First-principles data

Ba2ZrPbO6 (I4/m) by SevenNet-l3i5 (machine-learned potential) → unit cell volume (Z = 2) 317.0 Å³
cesium orthoborate (P6_3/m, no. 176) by DFT-LDA → unit cell volume (14 atoms) 374.8 Å³
Ga23Sn6IrO48 (P1, no. 1) by r2SCANh → unit cell volume (Z = 1) 896.2 Å³
tetragonal yttrium digermanate by r2SCAN meta-GGA → unit cell volume (Z = 4) 576.3 Å³
TiNi2Si (Fm-3m, no. 225) by r2SCAN meta-GGA → unit cell volume 189.5 Å³, number of formula units Z 4
Au3CuIn2Sn6 (P-3m1, no. 164) by r2SCAN meta-GGA → unit cell volume (Z = 1) 291.2 Å³
Y2PdGe2 (C2/m, no. 12) by r2SCAN meta-GGA → unit cell volume (20 atoms) 416.8 Å³
LaYAl2O6 (Fm-3m) by SevenNet-l3i5 (machine-learned potential) → unit cell volume (Z = 4) 427.9 Å³